First-principles data

rhombohedral CaO4U was studied in optB88-vdW, where its unit cell volume (hexagonal axes, Z = 3) equals 231.9 Å³ and its volume per atom equals 12.88 Å³.

ZrRu2Si2 (I4/mmm) was studied in HSE, where its unit cell volume (Z = 2) equals 153.2 Å³ and its volume per atom equals 15.32 Å³.

Within r²SCAN, Pt3Pu2Si4Tc (P-4m2, tetragonal) is found to have a unit cell volume (Z = 1) of 173.5 Å³ and a volume per atom of 17.35 Å³.

Within r²SCAN, VMoS3 (P21/m) is found to have a unit cell volume of 169.0 Å³, a number of atoms in the cell of 10 and a volume per atom of 16.90 Å³.

Cu11Pd2Zn7 (Pmmm, orthorhombic) was studied in r²SCAN, where its unit cell volume (20 atoms) equals 250.6 Å³.

Cd2Pb3S6Sn (P3m1, trigonal) was studied in MS1, where its unit cell volume (Z = 1) equals 290.9 Å³ and its volume per atom equals 24.24 Å³.

Within GGA-PBEsol, Hf3Sn (Cmcm, orthorhombic) is found to have a unit cell volume (16 atoms) of 333.9 Å³.

Co7Ga (Fm-3m, cubic) was studied in r2SCAN+rVV10, where its unit cell volume equals 354.0 Å³, its number of formula units Z equals 4 and its volume per atom equals 11.06 Å³.

N4Tb5Y (Cm, monoclinic) was studied in r²SCAN, where its unit cell volume (20 atoms) equals 369.8 Å³.

Within GGA-PBEsol, Ag (Fm-3m) is found to have a unit cell volume (4 atoms) of 66.48 Å³.

Al2CuNiPt2Ti2 (P-4m2, tetragonal) was studied in r²SCAN, where its unit cell volume (Z = 1) equals 112.8 Å³.

Cu3NiZn2 (Pmmm, orthorhombic) was studied in r²SCAN, where its unit cell volume (Z = 1) equals 70.86 Å³.

BiLuO3 (Pnma, orthorhombic) was studied in r²SCAN, where its unit cell volume equals 288.0 Å³ and its number of formula units Z equals 4.

AlAs4GaIn2 (P3m1, trigonal) was studied in GGA-PBEsol, where its unit cell volume (8 atoms) equals 203.4 Å³.

AgPtSe2 (I41/amd, tetragonal) was studied in r2SCAN+rVV10, where its unit cell volume (16 atoms) equals 312.3 Å³.

Within r2SCAN+D3(BJ)+SOC, Sr2Al3 (Fdd2) is found to have a unit cell volume (40 atoms) of 1097 Å³.

Within r²SCAN, Re2SbO6 (C2/c) is found to have a unit cell volume of 435.2 Å³ and a number of formula units Z of 4.

Nb2TaW5 (Cmcm, orthorhombic) was studied in r²SCAN, where its unit cell volume (Z = 4) equals 530.5 Å³.

Within r²SCAN, BiCaCu (P63/mmc, hexagonal) is found to have a unit cell volume of 148.7 Å³, a number of formula units Z of 2 and a volume per atom of 24.79 Å³.

Al2Cu4TiZn (P4/mmm, tetragonal) was studied in r²SCAN, where its unit cell volume (Z = 1) equals 105.2 Å³ and its volume per atom equals 13.15 Å³.

Rb2MnP2S6 (P21/c) was studied in r2SCAN+rVV10, where its unit cell volume (22 atoms) equals 555.1 Å³.

Hf3NSi2 (P-3m1, trigonal) was studied in optPBE-vdW, where its unit cell volume (Z = 1) equals 99.42 Å³.

Fe3Ge (Fm-3m) was studied in GGA-PBE, where its unit cell volume equals 187.0 Å³ and its number of atoms in the cell equals 16.

HfS6Sn3Te2 (P3m1, trigonal) was studied in r2SCAN+D3(BJ), where its unit cell volume (12 atoms) equals 299.4 Å³.